Calculated properties

tetragonal Gd2O3 (P-4m2, No. 115) by rigid-ion Morse (force field) => unit cell volume 88.30 Å³, number of atoms in the cell 5